DFT results

Formula; Space group; Case; Theory; Result
LaScOS₂; P4/nmm; in the unit cell of LaScOSe₂; r2SCAN meta-GGA; median of the optical transition energies 5.451 eV
NaLiRaSnSe₄; I4̄; -; HSE06+BSE; median of the optical transition energies 5.368 eV
O1-nickel dioxide; -; -; r2SCAN+D3(BJ); median of the optical transition energies 2.865 eV
CsKTeF6; P312; +3.6% shear strain between [0001] and [11-20]; r2SCAN meta-GGA; "median of the optical transition energies 9.300 eV; E(ε) − E(0) 0.409 meV atom⁻¹; shear stress component 0.174 GPa"
LaBiIn₂O₆; Pmn2₁; +1% (010) biaxial strain; DFT (PBEsol); "median of the optical transition energies 6.266 eV; E(ε) − E(0) 1.486 meV atom⁻¹; direction-averaged in-plane stress σ_ip (positive for tension) 1.907 GPa"